Calculated properties

## Zn2SnGeP4 (I-4), electrons as charge carriers
HSE06+SOC results
thermoelectric power at 900 K and a carrier density of 1e+18 cm⁻³: -693 μV/K
thermoelectric power at 900 K and a carrier density of 1e+19 cm⁻³: -496 μV/K
thermoelectric power at 900 K and a carrier density of 1e+20 cm⁻³: -308 μV/K
thermoelectric power at 900 K and a carrier density of 1e+21 cm⁻³: -148 μV/K

## NaGdSe2 (R-3m), -2.4% biaxial strain in the (0001) plane, other dimensions held
r2SCAN results
lowest optical-branch frequency at the BZ center (negative for an imaginary mode): 116.2 1/cm